Computed values

V2RhIr in Pmmm by r2SCAN → unit-cell volume 108.1 Å³, number of atoms in the cell 8
sanguite (KCuCl₃) by r²SCAN+rVV10 → volume of the conventional unit cell 486.6 Å³, number of atoms in the cell 20, volume per atom 24.33 Å³
CaFe₄Ga₂ in No. 136 by r2SCAN → volume of the unit cell (Z = 2) 218.5 Å³, volume per atom 15.61 Å³
Sm₂O₃ in No. 148 by r2SCAN → conventional cell volume (hexagonal axes) 507.6 Å³, number of atoms in the cell 30, volume per atom 16.92 Å³
CaSb₂ in No. 11 by r2SCAN → unit cell volume 176.4 Å³, number of atoms in the cell 6
AgZn₅ in No. 189 by HSE06 → unit cell volume 91.02 Å³, number of formula units Z 1
Pb5Cu2Se6 in R-3m by HSE06 → volume of the conventional unit cell (hexagonal axes, Z = 6) 2051 Å³
Sr3Ga in P4/mmm by LDA → cell volume (Z = 1) 148.7 Å³, volume per atom 37.18 Å³
Ni₂Ta₉Se₆ in No. 189 by r2SCAN → unit cell volume 322.3 Å³, number of atoms in the cell 17
Mo₂RuN₃ in No. 36 by r2SCAN → unit cell volume 239.3 Å³, number of atoms in the cell 24
Sc27GeN25 in P4mm by r2SCAN → unit cell volume (53 atoms) 634.9 Å³
Cd2MgN2 in I4/mmm by PBEsol → volume of the unit cell (Z = 2) 149.9 Å³
In₂GaN₃ in No. 164 by LDA → cell volume V (6 atoms) 67.40 Å³
Li2SeO4·H2O in P21 by r²SCAN+rVV10 → cell volume V 216.0 Å³, number of atoms in the cell 20, volume per atom 10.80 Å³
MoAgGa₂ in No. 123 by vdW-DF3-opt1 → volume of the conventional unit cell (Z = 1) 61.02 Å³
FrPbI₃ in No. 63 by r²SCAN+rVV10 → volume of the conventional unit cell 916.2 Å³, number of atoms in the cell 20